Computed values

| Formula | Symmetry | Theory | Result | experiment |
|---|---|---|---|---|
| cubic TaAuZn | F-43m, #216 | r2SCAN | mass density 13.82 g/cm^3; cohesive energy 3.88 eV/atom; DOS at the Fermi level 0.297 per eV per atom | - |
| MgNiSi | Pnma | r2SCAN | mass density 4.37 g/cm^3; signed distance to the hull of all other phases (positive above) -34 meV per atom; cohesive energy 4.11 eV/atom; DOS at the Fermi level 0.36 per eV per atom | - |
| LiSi11BO24 | P1 | PBEsol | mass density 1.54 g/cm^3 | - |
| tetragonal TaCoNiAl | P4mm, #99 | PBEsol | mass density 10.73 g/cm^3; mean nearest-neighbour distance 2.491 Å; length of lattice vector a 2.763 Å; unit-cell edge length c 6.600 Å; Co-site bond length averaged over the 14 nearest neighbours 2.709 Å | - |
| MnFeF5·2H2O | Imma | r2SCAN+U | mass density 2.92 g/cm^3; signed distance to the hull of all other phases (positive above) -2 meV per atom | - |
| tetragonal Y2Cu2In | P4/mbm, #127 | r2SCAN | mass density 6.61 g/cm^3; signed distance to the hull of all other phases (positive above) -25 meV per atom; cohesive energy 4.12 eV/atom; DOS at the Fermi level 0.80 per eV per atom | - |
| tetragonal CdZnCl4 | I-4, #82 | r2SCAN+rVV10 | mass density 3.38 g/cm^3; signed distance to the hull of all other phases (positive above) 59 meV per atom; cohesive energy 2.74 eV/atom | - |
| triclinic Ba3Al2O6 | P-1, #2 | r2SCAN | mass density 4.70 g/cm^3; cohesive energy 5.85 eV/atom | - |
| cubic Si2O3F2 | P213, #198 | r2SCAN+rVV10 | mass density 2.73 g/cm^3; cohesive energy 6.04 eV/atom | - |
| rhombohedral Na7Sb6S13 | R-3, #148 | r2SCAN+rVV10 | mass density 3.66 g/cm^3; cohesive energy 3.26 eV/atom; DOS at the Fermi level 0.312 per eV per atom | - |
| hexagonal Sr2InAl3 | P63/mmc, #194 | PBE | mass density 4.05 g/cm^3; signed distance to the hull of all other phases (positive above) 51 meV per atom; cohesive energy 2.90 eV/atom; DOS at the Fermi level 0.57 per eV per atom | - |
| orthorhombic FeSbO4 | Cmmm, #65 | r2SCAN+U | mass density 6.01 g/cm^3 | FeSbO4 (rutile, P42/mnm): density 6 g/cm³ (powder) |
| orthorhombic Li3CrH2O2 | Cmmm, #65 | r2SCAN | mass density 2.77 g/cm^3; signed distance to the hull of all other phases (positive above) -23 meV per atom; cohesive energy 3.79 eV/atom | - |
| quadruple perovskite TmCu3Fe4O12 | Im-3 | r2SCAN+U | mass density 6.49 g/cm^3; signed distance to the hull of all other phases (positive above) 39 meV per atom | - |
| monoclinic CsSiO2(OH) | Cc, #9 | r2SCAN+rVV10 | mass density 3.87 g/cm^3; signed distance to the hull of all other phases (positive above) -20 meV per atom; cohesive energy 5.13 eV/atom | - |
| tetragonal LaRhPtGeSi | P4/nmm, #129 | r2SCAN | mass density 9.65 g/cm^3; signed distance to the hull of all other phases (positive above) 95 meV per atom; cohesive energy 5.74 eV/atom; DOS at the Fermi level 0.55 per eV per atom | - |
| tetragonal AgTlSe2 | I-42d, #122 | PBEsol | mass density 6.871 g/cm^3; mean nearest-neighbour distance 2.619 Å; length of lattice vector a 6.096 Å; unit-cell edge length c 12.23 Å; Ag-site bond length averaged over the 4 nearest neighbours 2.594 Å | - |
| orthorhombic Hf2IrGe | Pmn21, #31 | r2SCAN | mass density 14.02 g/cm^3; cohesive energy 6.84 eV/atom; DOS at the Fermi level 0.149 per eV per atom | - |
| orthorhombic Ca2WO2N2 | Imma, #74 | r2SCAN | mass density 5.46 g/cm^3; signed distance to the hull of all other phases (positive above) 82 meV per atom; cohesive energy 5.87 eV/atom | - |
| antimonselite (Sb2Se3) | - | r2SCAN+rVV10 | mass density 5.74 g/cm^3; signed distance to the hull of all other phases (positive above) -51 meV per atom; cohesive energy 3.03 eV/atom | density 5.88 g/cm³ (antimonselite), cohesive energy 2.82 eV per atom (heats of formation) |
| tetragonal Y4MgNi2BiF | I4/mcm, #140 | r2SCAN | mass density 6.10 g/cm^3; cohesive energy 4.49 eV/atom; DOS at the Fermi level 0.751 per eV per atom | - |
| stannite-type CuMn2InSe4 | - | r2SCAN | mass density 5.08 g/cm^3; signed distance to the hull of all other phases (positive above) 5 meV per atom; cohesive energy 3.60 eV/atom | - |
| ScOF | P213 | r2SCAN | mass density 3.86 g/cm^3; cohesive energy 6.54 eV/atom | - |
| cubic Cs2CdFe(CN)6 | Fm-3m, #225 | r2SCAN+rVV10 | mass density 3.23 g/cm^3; signed distance to the hull of all other phases (positive above) 32 meV per atom; cohesive energy 5.38 eV/atom | - |